Calculated properties

Task: estimate the r2SCAN+U+rVV10 result for BrCl8NaTi2 (P21).
Answer: shear modulus 8 GPa and Young's modulus 21 GPa

Q: What does r2SCAN+SOC give for Fe3Ni2Rh2 (C2/m)?
A: The spin magnetisation is 1.66 T.

Task: estimate the r2SCAN+SOC result for hole transport in As5Ba8F (I-4) (remark: The undoped crystal's own electrons and holes change the coefficient by 10 μV/K or more up to 10¹⁸ per cm³ at 900 K, and the second set's often at heavier doping and lower temperature too. Those values hang on the gap, and on giving electrons and holes the same relaxation time. r2SCAN usually makes a gap too narrow. HSE06 gives these bands a gap of 1.40 eV).
Answer: highest power factor over relaxation time (300 K) 6.1 ×10¹⁰ W/(m K² s), highest power factor over relaxation time (600 K) 12 ×10¹⁰ W/(m K² s) and highest power factor over relaxation time (900 K) 14 ×10¹⁰ W/(m K² s)

Q: What does r²SCAN give for ScHf5N5 (C2/m)?
A: The plasma energy in r2SCAN is 4.12 eV, the resistivity at 300 K of a square wire 8 nm wide in r2SCAN is 48.7 μΩ cm, the phonon-limited resistivity at 77 K by Ziman's formula in r2SCAN is 4.10 μΩ cm, the Drude lifetime of the electrons at 300 K in r2SCAN is 8.3 fs, the rise of the phonon-limited resistivity with temperature at 300 K is 0.426 % per K and the ratio of the highest to the lowest resistivity by direction in r2SCAN is 1.33.

Q: What does r²SCAN give for CsCl-type TlTm?
A: The elastic constant (C11) is 73.5 GPa, the elastic constant (C12) is 57.9 GPa and the elastic constant (C44) is 33.3 GPa.

Q: What does r²SCAN give for intermetallic Sr2AgZn7 (P-4m2)?
A: The nearest neighbours (Zn–Zn) is 2.55 Å, the nearest neighbours (Ag–Zn) is 2.62 Å and the nearest neighbours (Sr–Zn) is 3.35 Å.

Q: What does PBEsol give for the niobium tungsten carbide Nb5WC3 (P3m1) (remark: without LO-TO splitting)?
A: The top optical phonon is 654 cm⁻¹.

Task: estimate the r²SCAN result for Ba4Sr3Mg (P4/mmm).
Answer: plasma frequency 1.84 eV, rms Fermi velocity 3.11 ×10⁵ m/s, resistivity times mean free path 49.5 ×10⁻¹⁶ Ω m², lowest plasma frequency 1.09 eV, highest plasma frequency 2.12 eV and resistivity times mean free path along best axis 37.7 ×10⁻¹⁶ Ω m²

Q: What does r2SCAN+U give for AsMnO3 (Pnma)?
A: The largest atomic moment is 4.10 μB, the magnetisation is 0.00 T and the lead of parallel spins over the best other order is -6 meV per magnetic atom.

Q: What does r²SCAN give for the scandium rhodium oxide ScRh3O6 (Pc) (non-spin-polarized)?
A: The density is 7.20 g/cm³ and the cohesive energy is 5.35 eV/atom.

Task: estimate the r²SCAN result for intermetallic Pt6Cu2Al (P42/mnm).
Answer: interband ε2 (0.5 eV) 156, interband ε2 (0.75 eV) 93, interband ε2 (1 eV) 62, interband ε2 (1.25 eV) 49, interband ε2 (1.5 eV) 36 and interband ε2 (2 eV) 22

Q: What does r²SCAN give for the barium copper plutonium nitride BaCuPu2N4 (Cmcm)?
A: The mean Bader charge (Ba) is 1.38 e, the mean Bader charge (Cu) is 0.59 e, the mean Bader charge (Pu) is 2.02 e and the mean Bader charge (N) is -1.50 e.

Q: What does r2SCAN with HSE06 band edges give for Mg on La's site in La2W2O9 (P-1) (site 2i at 0.34 0.85 0.74) (remark: further charges may be stable)?
A: The unpaired electrons (charge +3) is 0.00, the unpaired electrons (charge +1) is 0.00, the unpaired electrons (charge 0) is 1 and the unpaired electrons (charge -1) is 0.00.

Task: estimate the r²SCAN result for Ba3CaGe2O6 (P-3m1).
Answer: shear modulus 43.7 GPa, Young's modulus 109 GPa, Poisson ratio 0.25, density 5.40 g/cm³, hydrostatic bulk modulus 74.0 GPa and universal anisotropy index 0.20

Q: What does r²SCAN give for a random solid solution of ZnMgO (Zn content 75%) (P63mc)?
A: The energy of formation is -1.9 eV per atom.

Task: estimate the r²SCAN result for Li3BN2 (P21/c).
Answer: nearest neighbours (B–N) 1.33 Å and nearest neighbours (Li–N) 1.97 Å

Q: What does r²SCAN give for the barium vanadium nitride BaVN2 (Cmce) (temperature: 600 K)?
A: The median speed (heat carriers along the best direction) is 2.1 km/s and the median lifetime (heat carriers along the best direction) is 2.1 ps.

Task: estimate the r²SCAN result for intermetallic V8Cr2Co (C2/m).
Answer: mean Bader basin volume (V) 11.7 Å³, mean Bader basin volume (Cr) 13.7 Å³ and mean Bader basin volume (Co) 15.9 Å³

Task: estimate the r²SCAN result for the scandium cobalt hydride ScCoH3 (Cmcm).
Answer: largest spin moment within a sphere 0.87 μB

Q: What does r2SCAN+rVV10 give for the yttrium bismuth antimonide Y5Bi4Sb (I4/m)?
A: The calculated band gap with spin-orbit coupling is 0.00 eV.

Q: What does r²SCAN give for YAuS2 (P63/mmc)?
A: The r2SCAN gap without the coupling is 1.91 eV.

Q: What does r2SCAN+rVV10 with HSE06 band edges give for interstitial Se in SiSe2 (P21/c) (remark: further charges may be stable)?
A: The unpaired electrons (charge +1) is 1, the unpaired electrons (charge 0) is 0.00 and the unpaired electrons (charge -2) is 0.00.

Q: What does r²SCAN give for the tantalum antimonide Ta4Sb (I4/m)?
A: The resistivity times mean free path along worst axis is 33.9 ×10⁻¹⁶ Ω m².

Q: What does r2SCAN+rVV10 give for Pu(HF2)F3 (C2/c)?
A: The energy above hull is 145 meV/atom, the cohesive energy is 4.62 eV/atom, the density is 5.83 g/cm³ and the formation energy with spin-orbit coupling is -3.147 eV/atom.